| Formula | Space group | Functional | Result |
|---|---|---|---|
| tetragonal Mg7La | P4/mmm | SevenNet-l3i5 (machine-learned potential) | unit cell volume 203.8 Å³; number of formula units Z 1 |
| W3SiGe5 | C2 | PET-MAD-S 1.6 (machine-learned potential) | unit cell volume (Z = 2) 263.1 Å³ |
| cubic NiIr3 | Pm-3m | DFT-PBE | unit cell volume (Z = 1) 55.06 Å³ |
| tetragonal zinc tetrafluoroberyllate (ZnBeF4) | I-4 | DFT-r2SCAN | unit cell volume (Z = 2) 193.6 Å³ |
| tetragonal Zr2N2O | I4/mmm | SevenNet-0 (machine-learned potential) | unit cell volume 182.8 Å³; number of atoms in the cell 10; volume per atom 18.28 Å³ |
| CrB-type CaSi | Cmcm | DFT-PBE | unit cell volume (8 atoms) 190.0 Å³ |
| monoclinic H4FeO2Br2 | C2/m | DFT-PBEsol | unit cell volume 243.6 Å³; number of atoms in the cell 18 |
| monoclinic CuCdAlTe3 | Cm | r2SCAN+rVV10 | unit cell volume 352.2 Å³; number of atoms in the cell 12 |
| tetragonal lithium thiogallate (LiGaS2) | I-42d | DFT-PBEsol | unit cell volume 315.4 Å³; number of formula units Z 4 |
| tetragonal Ca2Mg5Si3 | P4mm | WC | unit cell volume 223.4 Å³; number of formula units Z 1; volume per atom 22.34 Å³ |
| hexagonal YScCS | P6_3mc | OFR2 | unit cell volume 135.4 Å³; number of atoms in the cell 8 |
| Mg3Na2P2S | P4/mmm | PET-OMAD-S (machine-learned potential) | unit cell volume 150.5 Å³; number of formula units Z 1 |
| cubic AgTeF6 | Fm-3m | DFT (LDA) | unit cell volume (32 atoms) 603.9 Å³ |
| hexagonal manganese bismuth (MnBi) | P6_3/mmc | DFT-r2SCAN | unit cell volume (8 atoms) 196.7 Å³; volume per atom 24.59 Å³ |
| hexagonal MgRuSi | P-62m | DFT-r2SCAN | unit cell volume 130.3 Å³; number of formula units Z 3; volume per atom 14.48 Å³ |
| trigonal Au3In2Ga4 | P-3m1 | MACE-MPA-0 (machine-learned potential) | unit cell volume 194.5 Å³; number of formula units Z 1 |
| Zr2N | P-3m1 | LAK | unit cell volume 50.89 Å³; number of atoms in the cell 3 |
| TiNb2O5 | P-1 | r2SCAN+U | unit cell volume (Z = 4) 381.1 Å³ |
| monoclinic Nb3Pt3SnGeSi2 | Pm | DFT-PBEsol | unit cell volume 169.5 Å³; number of formula units Z 1; volume per atom 16.95 Å³ |
| tetragonal HgSnSeTe | P4/mmm | DFT (LDA) | unit cell volume (4 atoms) 105.2 Å³ |
| tetragonal Cs2CdBr2Cl2 | I4/mmm | r2SCAN+rVV10 | unit cell volume (Z = 2) 487.2 Å³ |
| rhombohedral AlCu | R-3m | DFT-PBEsol | unit cell volume (hexagonal axes, 6 atoms) 80.60 Å³ |
| orthorhombic RbLiBe2O3 | Cmcm | r2SCAN+rVV10 | unit cell volume 422.8 Å³; number of atoms in the cell 28; volume per atom 15.10 Å³ |
| rhombohedral TiWGe | R3m | DFT-PBEsol | unit cell volume (hexagonal axes) 141.1 Å³; number of atoms in the cell 9 |
| orthorhombic Ag2HgSI2 | Cmc2_1 | DFT-r2SCAN | unit cell volume 761.7 Å³; number of formula units Z 4 |
| rhombohedral bismuth oxide (Bi2O3) | R-3c | DFT-r2SCAN | unit cell volume (hexagonal axes, Z = 6) 484.7 Å³ |
| tetragonal Fe3Pt2 | P4/mmm | SevenNet-l3i5 (machine-learned potential) | unit cell volume 135.1 Å³; number of atoms in the cell 10; volume per atom 13.51 Å³ |
| tetragonal chromium disulfide (CrS2) | I-42d | PET-OMat-S (machine-learned potential) | unit cell volume 288.0 Å³; number of atoms in the cell 12 |
| hexagonal Sc2InTe | P6_3/mmc | DFT-PBEsol | unit cell volume 196.2 Å³; number of formula units Z 2 |
| Sc2Co | I4/mcm | DFT-r2SCAN | unit cell volume (12 atoms) 221.5 Å³; volume per atom 18.46 Å³ |
| Na3HfNbSi3O12 | Cc | DFT-HSE06 | unit cell volume 1067 Å³; number of formula units Z 4 |
| InN | P63/mmc | DFT (LDA) | unit cell volume 51.53 Å³; number of atoms in the cell 4 |